DFT results

La4OsPtBr2 (space group P2/m); r²SCAN+rVV10; interband ε2 (3 eV): 10; interband ε2 (5 eV): 6.5
B2 LiHg; r2SCAN; interband ε2 (0.5 eV): 9.1; interband ε2 (0.75 eV): 12; interband ε2 (1 eV): 15; interband ε2 (1.25 eV): 14; interband ε2 (1.5 eV): 14; interband ε2 (2 eV): 15
SrYNiO4 (space group I4mm); r²SCAN+U; interband ε2 (0.5 eV): 3.9; interband ε2 (0.75 eV): 4.2; interband ε2 (1 eV): 4.0; interband ε2 (1.25 eV): 5.2; interband ε2 (1.5 eV): 2.9; interband ε2 (2 eV): 1.9
Mg2ZnSn (space group P4/mmm); r2SCAN; interband ε2 (0.5 eV): 51; interband ε2 (0.75 eV): 14; interband ε2 (1 eV): 9.0; interband ε2 (1.25 eV): 20; interband ε2 (1.5 eV): 41; interband ε2 (2 eV): 29
BaRh12B6 (space group R-3m); r2SCAN; interband ε2 (0.5 eV): 94; interband ε2 (0.75 eV): 56; interband ε2 (1 eV): 39; interband ε2 (1.25 eV): 30; interband ε2 (1.5 eV): 28; interband ε2 (2 eV): 21
Mn3Ir (space group P4/mmm); r2SCAN; interband ε2 (0.5 eV): 41; interband ε2 (0.75 eV): 28; interband ε2 (1 eV): 25; interband ε2 (1.25 eV): 19; interband ε2 (1.5 eV): 19; interband ε2 (2 eV): 27
Sr2Al3Ge (space group R-3m); r2SCAN; interband ε2 (0.5 eV): 45; interband ε2 (0.75 eV): 40; interband ε2 (1 eV): 48; interband ε2 (1.25 eV): 40; interband ε2 (1.5 eV): 39; interband ε2 (2 eV): 18
Y6Bi5Te (space group C2/m); r²SCAN+rVV10; interband ε2 (3 eV): 12; interband ε2 (5 eV): 9.0
WNiRhIr (space group I-4m2); r2SCAN; interband ε2 (0.5 eV): 92; interband ε2 (0.75 eV): 53; interband ε2 (1 eV): 39; interband ε2 (1.25 eV): 34; interband ε2 (1.5 eV): 27; interband ε2 (2 eV): 32
CoNiAs (space group P4/nmm); r2SCAN; interband ε2 (0.5 eV): 36; interband ε2 (0.75 eV): 38; interband ε2 (1 eV): 51; interband ε2 (1.25 eV): 37; interband ε2 (1.5 eV): 31; interband ε2 (2 eV): 21
TaFe2Ir (space group P4/mmm); r2SCAN; interband ε2 (0.5 eV): 58; interband ε2 (0.75 eV): 43; interband ε2 (1 eV): 34; interband ε2 (1.25 eV): 34; interband ε2 (1.5 eV): 35; interband ε2 (2 eV): 27
LuPtGa (space group Pnma); r2SCAN; interband ε2 (3 eV): 12; interband ε2 (5 eV): 7.0
Hf5MoZn4 (space group P4/mmm); r2SCAN; interband ε2 (3 eV): 17; interband ε2 (5 eV): 8.2
Ca2RuGa2 (space group Immm); r2SCAN; interband ε2 (0.5 eV): 27; interband ε2 (0.75 eV): 25; interband ε2 (1 eV): 21; interband ε2 (1.25 eV): 29; interband ε2 (1.5 eV): 22; interband ε2 (2 eV): 13
Ca2ZnSn3 (space group P63/mmc); r2SCAN; interband ε2 (3 eV): 21; interband ε2 (5 eV): 6.3
Au5Sn (space group Cmmm); r2SCAN; interband ε2 (3 eV): 7.3; interband ε2 (5 eV): 5.5